r2SCAN with HSE06 band edges gives Sb at the Ge position (Sb_Ge) in Lu2Ge2O7 in #2 (site multiplicity 2, Wyckoff letter i, coordinates 0.23, 0.94, 0.35) an E_ZPL (hole capture, initial charge -1) of 3.26 eV, a reorganisation energy λ for hole capture by a centre of charge -1 of 1.81 eV, a mean phonon energy of the q → q + 1 hole-capture transition with q = -1 of 33 meV, a lower bound on the Huang–Rhys factor S for hole capture in charge state -1 of 54.3 and an emission peak energy for radiative hole capture in charge state -1 of 1.45 eV.

hybrid DFT (HSE06) gives Ta on Ga's site in wolframite-type GaTaO4 in P2/c an E_ZPL (hole capture, initial charge +1) of 4.38 eV, a reorganisation energy λ for hole capture by a centre of charge +1 of 0.82 eV, a mean phonon energy of the q → q + 1 hole-capture transition with q = +1 of 85 meV, a lower bound on the Huang–Rhys factor S for hole capture in charge state +1 of 9.7, a classical activation barrier to radiationless hole capture at a centre of charge +1 of 3.84 eV and an emission peak energy for radiative hole capture in charge state +1 of 3.56 eV.

r2SCAN with HSE06 band edges gives the Ti vacancy (V_Ti) in Ti2Ir2BiAs in #6 (Wyck. 1b, frac. coords. 0.61 0.5 0.88) (remark: further charges may be stable) a ZPL (e⁻ capture at q = -3) of 0.68 eV, a d_FC (electron capture, initial charge state -3) of 0.07 eV, a vertical emission energy for radiative electron capture by the -3 state of 0.61 eV and a free-to-bound emission linewidth at 300 K (electron capture in charge state -3) of 0.14 eV.

r2SCAN+rVV10 with HSE06 band edges predicts that N on Te's site in SrCa3Te4 in Cmmm (site 4i at 0 0.25 0) has a ZPL (e⁻ capture at q = 0) of 1.85 eV, a d_FC (electron capture, initial charge state 0) of 0.56 eV, a mean phonon energy ħω for electron capture at q = 0 of 23 meV, a lower bound on the HR factor for electron capture at charge 0 of 24.4, a classical electron capture barrier for charge state 0 of 0.75 eV and a vertical emission energy for radiative electron capture by the 0 state of 1.30 eV.

r2SCAN with HSE06 band edges predicts that F at the O position (F_O) in Ba2Nb2O7 in #36 (position 4a, x/a = 0, y/b = 0.3, z/c = 0.21) has an E_ZPL (hole capture, initial charge 0) of 3.45 eV, a reorganisation energy λ for hole capture by a centre of charge 0 of 0.44 eV, a mean phonon energy of the q → q + 1 hole-capture transition with q = 0 of 83 meV, a classical activation barrier to radiationless hole capture at a centre of charge 0 of 5.19 eV, an emission peak energy for radiative hole capture in charge state 0 of 3.01 eV and a FWHM at 300 K of the luminescence from hole capture by a centre of charge 0 of 0.47 eV.

r2SCAN with HSE06 band edges predicts that Co at the Li position (Co_Li) in alpha-Li3BO3 (crystallographic site 4e, x/a = 0.01, y/b = 0.23, z/c = 0.48) has an E_ZPL (hole capture, initial charge 0) of 3.74 eV, a reorganisation energy λ for hole capture by a centre of charge 0 of 1.53 eV, a mean phonon energy of the q → q + 1 hole-capture transition with q = 0 of 73 meV, a lower bound on the Huang–Rhys factor S for hole capture in charge state 0 of 21.1 and an emission peak energy for radiative hole capture in charge state 0 of 2.21 eV.

r2SCAN with HSE06 band edges gives N on O's site in CaBi2O4 in C2/m (site 4i at 0.18 0 0.32) a ZPL (e⁻ capture at q = 0) of 1.62 eV, a d_FC (electron capture, initial charge state 0) of 1.04 eV, a mean phonon energy ħω for electron capture at q = 0 of 37 meV, a lower bound on the HR factor for electron capture at charge 0 of 28.1 and a classical electron capture barrier for charge state 0 of 0.08 eV.

r2SCAN with HSE06 band edges gives Cr on Ti's site in Lu2Ti4O11 in C2/c (site 8f at 0.11 0.02 0.82) (remark: further charges may be stable) a ZPL (e⁻ capture at q = +1) of 2.64 eV, a d_FC (electron capture, initial charge state +1) of 0.98 eV, a mean phonon energy ħω for electron capture at q = +1 of 79 meV, a lower bound on the HR factor for electron capture at charge +1 of 12.4, a classical electron capture barrier for charge state +1 of 0.70 eV and a vertical emission energy for radiative electron capture by the +1 state of 1.66 eV.

r2SCAN+rVV10 with HSE06 band edges predicts that vanadium at the Ge position in GeSe2 in #43 (Wyck. 16b, frac. coords. 0.12 0.14 -0.02) has an E_ZPL (hole capture, initial charge -1) of 1.60 eV, a reorganisation energy λ for hole capture by a centre of charge -1 of 0.30 eV, a mean phonon energy of the q → q + 1 hole-capture transition with q = -1 of 26 meV, a lower bound on the Huang–Rhys factor S for hole capture in charge state -1 of 11.6, a classical activation barrier to radiationless hole capture at a centre of charge -1 of 1.41 eV and an emission peak energy for radiative hole capture in charge state -1 of 1.30 eV.

r2SCAN with HSE06 band edges gives Mn at the Hf position (Mn_Hf) in Hf3O3N2 in #8 (position 2a, x/a = 0.05, y/b = 0, z/c = 0.68) an E_ZPL (hole capture, initial charge -2) of 2.67 eV, a reorganisation energy λ for hole capture by a centre of charge -2 of 0.89 eV, a mean phonon energy of the q → q + 1 hole-capture transition with q = -2 of 65 meV, a lower bound on the Huang–Rhys factor S for hole capture in charge state -2 of 13.7, a classical activation barrier to radiationless hole capture at a centre of charge -2 of 0.90 eV and an emission peak energy for radiative hole capture in charge state -2 of 1.78 eV.

r2SCAN+rVV10 with HSE06 band edges predicts that the Se vacancy (V_Se) in As2Se3 in #12 (site multiplicity 4, Wyckoff letter i, coordinates 0.47, 0, 0.71) (remark: further charges may be stable) has an E_ZPL (hole capture, initial charge +1) of 0.66 eV, a reorganisation energy λ for hole capture by a centre of charge +1 of 0.53 eV, a mean phonon energy of the q → q + 1 hole-capture transition with q = +1 of 11 meV, a lower bound on the Huang–Rhys factor S for hole capture in charge state +1 of 47.2 and a classical activation barrier to radiationless hole capture at a centre of charge +1 of 0.01 eV.

r2SCAN with HSE06 band edges predicts that Ge on Er's site in erbium pyrogermanate (Er2Ge2O7) (remark: further charges may be stable) has an E_ZPL (hole capture, initial charge -1) of 3.36 eV, a reorganisation energy λ for hole capture by a centre of charge -1 of 1.20 eV, a mean phonon energy of the q → q + 1 hole-capture transition with q = -1 of 57 meV, a lower bound on the Huang–Rhys factor S for hole capture in charge state -1 of 21.3, a classical activation barrier to radiationless hole capture at a centre of charge -1 of 0.97 eV and an emission peak energy for radiative hole capture in charge state -1 of 2.16 eV.

r2SCAN with HSE06 band edges predicts that a native O interstitial (O_i) in CaSi(BO3)2 in #148 has an E_ZPL (hole capture, initial charge -2) of 3.97 eV, a reorganisation energy λ for hole capture by a centre of charge -2 of 1.79 eV, an emission peak energy for radiative hole capture in charge state -2 of 2.18 eV and a FWHM at 300 K of the luminescence from hole capture by a centre of charge -2 of 0.84 eV.

r2SCAN with HSE06 band edges gives a native O interstitial (O_i) in palmierite-type Ba3V2O8 an E_ZPL (hole capture, initial charge -1) of 3.19 eV, a reorganisation energy λ for hole capture by a centre of charge -1 of 2.27 eV, an emission peak energy for radiative hole capture in charge state -1 of 0.91 eV and a FWHM at 300 K of the luminescence from hole capture by a centre of charge -1 of 0.86 eV.

r2SCAN with HSE06 band edges predicts that antisite As on the Al sublattice (As_Al) in CuPt-ordered Ga0.5Al0.5As has an E_ZPL (hole capture, initial charge 0) of 0.97 eV, a reorganisation energy λ for hole capture by a centre of charge 0 of 0.13 eV, a mean phonon energy of the q → q + 1 hole-capture transition with q = 0 of 28 meV, a lower bound on the Huang–Rhys factor S for hole capture in charge state 0 of 4.8, a classical activation barrier to radiationless hole capture at a centre of charge 0 of 1.30 eV and an emission peak energy for radiative hole capture in charge state 0 of 0.84 eV.

r2SCAN with HSE06 band edges gives Sn on Bi's site in BiMg2O2(PO4) in Pnma a ZPL (e⁻ capture at q = 0) of 2.60 eV, a d_FC (electron capture, initial charge state 0) of 1.16 eV, a mean phonon energy ħω for electron capture at q = 0 of 58 meV, a lower bound on the HR factor for electron capture at charge 0 of 20.2, a classical electron capture barrier for charge state 0 of 0.44 eV and a vertical emission energy for radiative electron capture by the 0 state of 1.44 eV.

r2SCAN+rVV10 with HSE06 band edges gives a native Cd interstitial (Cd_i) in ordered Mg0.5Cd0.5Te in #115 (remark: further charges may be stable) an E_ZPL (hole capture, initial charge +1) of 1.57 eV, a reorganisation energy λ for hole capture by a centre of charge +1 of 0.33 eV, a mean phonon energy of the q → q + 1 hole-capture transition with q = +1 of 19 meV, a lower bound on the Huang–Rhys factor S for hole capture in charge state +1 of 17.3, a classical activation barrier to radiationless hole capture at a centre of charge +1 of 1.17 eV and an emission peak energy for radiative hole capture in charge state +1 of 1.24 eV.

r2SCAN with HSE06 band edges predicts that C on N's site in Mg2GeSiN4 in Pmn21 (site 4b at 0.24 0.81 0.09) (remark: further charges may be stable) has a ZPL (e⁻ capture at q = 0) of 2.12 eV, a d_FC (electron capture, initial charge state 0) of 0.64 eV, a mean phonon energy ħω for electron capture at q = 0 of 74 meV, a lower bound on the HR factor for electron capture at charge 0 of 8.7, a classical electron capture barrier for charge state 0 of 0.85 eV and a vertical emission energy for radiative electron capture by the 0 state of 1.47 eV.

r2SCAN with HSE06 band edges gives the O vacancy (V_O) in H-LaBO3 (crystallographic site 2e, x/a = 0.83, y/b = 0.25, z/c = 0.88) an E_ZPL (hole capture, initial charge 0) of 3.32 eV, a reorganisation energy λ for hole capture by a centre of charge 0 of 1.39 eV, a mean phonon energy of the q → q + 1 hole-capture transition with q = 0 of 85 meV, a lower bound on the Huang–Rhys factor S for hole capture in charge state 0 of 16.3, a classical activation barrier to radiationless hole capture at a centre of charge 0 of 0.68 eV and an emission peak energy for radiative hole capture in charge state 0 of 1.94 eV.

r2SCAN with HSE06 band edges predicts that Al on Y's site in YAlTeO6 in P-31c (remark: further charges may be stable) has a ZPL (e⁻ capture at q = +1) of 4.41 eV, a d_FC (electron capture, initial charge state +1) of 1.34 eV, a mean phonon energy ħω for electron capture at q = +1 of 61 meV, a lower bound on the HR factor for electron capture at charge +1 of 21.8, a classical electron capture barrier for charge state +1 of 1.75 eV and a vertical emission energy for radiative electron capture by the +1 state of 3.07 eV.

r2SCAN with HSE06 band edges gives interstitial Cu in wurtzite BeTe in P63mc an E_ZPL (hole capture, initial charge 0) of 1.99 eV, a reorganisation energy λ for hole capture by a centre of charge 0 of 0.18 eV, a mean phonon energy of the q → q + 1 hole-capture transition with q = 0 of 51 meV, a lower bound on the Huang–Rhys factor S for hole capture in charge state 0 of 3.6, a classical activation barrier to radiationless hole capture at a centre of charge 0 of 4.43 eV and an emission peak energy for radiative hole capture in charge state 0 of 1.81 eV.

r2SCAN+rVV10 with HSE06 band edges predicts that antisite Sn on the Mg sublattice (Sn_Mg) in Mg4SnSe6 in #9 (position 4a, x/a = 0.13, y/b = 0.1, z/c = 0.79) (remark: further charges may be stable) has a ZPL (e⁻ capture at q = +1) of 1.63 eV, a d_FC (electron capture, initial charge state +1) of 0.51 eV, a mean phonon energy ħω for electron capture at q = +1 of 22 meV, a lower bound on the HR factor for electron capture at charge +1 of 22.7, a classical electron capture barrier for charge state +1 of 0.62 eV and a vertical emission energy for radiative electron capture by the +1 state of 1.12 eV.

r2SCAN+rVV10 with HSE06 band edges predicts that Nb at the Sn position (Nb_Sn) in Cd2Sn2SbP3 in #5 has an E_ZPL (hole capture, initial charge 0) of 0.42 eV, a reorganisation energy λ for hole capture by a centre of charge 0 of 0.08 eV, an emission peak energy for radiative hole capture in charge state 0 of 0.33 eV and a FWHM at 300 K of the luminescence from hole capture by a centre of charge 0 of 0.15 eV.

r2SCAN with HSE06 band edges predicts that Ce at the Mg position (Ce_Mg) in MgSn2O5 in #63 (remark: further charges may be stable) has an E_ZPL (hole capture, initial charge +1) of 2.78 eV, a reorganisation energy λ for hole capture by a centre of charge +1 of 0.70 eV, a mean phonon energy of the q → q + 1 hole-capture transition with q = +1 of 76 meV and an emission peak energy for radiative hole capture in charge state +1 of 2.08 eV.

r2SCAN with HSE06 band edges predicts that a native Si interstitial (Si_i) in SrSi7N10 in #7 has an E_ZPL (hole capture, initial charge +1) of 2.80 eV, a reorganisation energy λ for hole capture by a centre of charge +1 of 1.07 eV, an emission peak energy for radiative hole capture in charge state +1 of 1.73 eV and a FWHM at 300 K of the luminescence from hole capture by a centre of charge +1 of 0.67 eV.

r2SCAN with HSE06 band edges gives Au vacancy in Ba4AgAuO6 in Cmcm a ZPL (e⁻ capture at q = -1) of 1.56 eV, a d_FC (electron capture, initial charge state -1) of 0.39 eV, a mean phonon energy ħω for electron capture at q = -1 of 41 meV, a lower bound on the HR factor for electron capture at charge -1 of 9.6, a classical electron capture barrier for charge state -1 of 0.87 eV and a vertical emission energy for radiative electron capture by the -1 state of 1.16 eV.

r2SCAN+rVV10 with HSE06 band edges gives antisite Mg on the Er sublattice (Mg_Er) in spinel Er2MgSe4 (remark: further charges may be stable) a ZPL (e⁻ capture at q = 0) of 1.82 eV, a d_FC (electron capture, initial charge state 0) of 0.57 eV, a mean phonon energy ħω for electron capture at q = 0 of 20 meV, a lower bound on the HR factor for electron capture at charge 0 of 28.9, a classical electron capture barrier for charge state 0 of 0.68 eV and a vertical emission energy for radiative electron capture by the 0 state of 1.25 eV.

r2SCAN with HSE06 band edges predicts that Ni at the Mg position (Ni_Mg) in MgGeN2 in #122 has a ZPL (e⁻ capture at q = +1) of 2.67 eV, a d_FC (electron capture, initial charge state +1) of 0.60 eV, a mean phonon energy ħω for electron capture at q = +1 of 63 meV, a lower bound on the HR factor for electron capture at charge +1 of 9.4, a classical electron capture barrier for charge state +1 of 1.80 eV and a vertical emission energy for radiative electron capture by the +1 state of 2.07 eV.

r2SCAN with HSE06 band edges gives a native La interstitial (La_i) in La4Al2O9 in #14 an E_ZPL (hole capture, initial charge +2) of 4.16 eV, a reorganisation energy λ for hole capture by a centre of charge +2 of 0.79 eV, a mean phonon energy of the q → q + 1 hole-capture transition with q = +2 of 61 meV, a lower bound on the Huang–Rhys factor S for hole capture in charge state +2 of 13.0, a classical activation barrier to radiationless hole capture at a centre of charge +2 of 3.59 eV and an emission peak energy for radiative hole capture in charge state +2 of 3.37 eV.

r2SCAN+rVV10 with HSE06 band edges gives Fe at the Ba position (Fe_Ba) in ordered BaSe0.8S0.2 in #71 (site multiplicity 4, Wyckoff letter i, coordinates 0, 0, 0.4) a ZPL (e⁻ capture at q = +1) of 1.94 eV, a d_FC (electron capture, initial charge state +1) of 1.07 eV, a vertical emission energy for radiative electron capture by the +1 state of 0.87 eV and a free-to-bound emission linewidth at 300 K (electron capture in charge state +1) of 0.56 eV.

r2SCAN with HSE06 band edges predicts that Cr vacancy in CaCrO4 in I41/amd has an E_ZPL (hole capture, initial charge 0) of 2.87 eV, a reorganisation energy λ for hole capture by a centre of charge 0 of 1.73 eV, an emission peak energy for radiative hole capture in charge state 0 of 1.13 eV and a FWHM at 300 K of the luminescence from hole capture by a centre of charge 0 of 0.81 eV.

r2SCAN with HSE06 band edges gives the vanadium vacancy (Vac_V) in brannerite-type ZnV2O6 in #12 (remark: further charges may be stable) an E_ZPL (hole capture, initial charge -5) of 2.27 eV, a reorganisation energy λ for hole capture by a centre of charge -5 of 0.43 eV, a mean phonon energy of the q → q + 1 hole-capture transition with q = -5 of 52 meV, a lower bound on the Huang–Rhys factor S for hole capture in charge state -5 of 8.2, a classical activation barrier to radiationless hole capture at a centre of charge -5 of 1.98 eV and an emission peak energy for radiative hole capture in charge state -5 of 1.84 eV.